Simulation summary

Ga$_{2}$GeSe in I-42d, #122 / r2SCAN / electronic permittivity by r2SCAN 12.30
orthorhombic perovskite scandium aluminate / r2SCAN / electronic permittivity by r2SCAN 4.11
TlSbSi$_{2}$S$_{6}$ in C2/c, #15 / r2SCAN / electronic permittivity by r2SCAN 4.95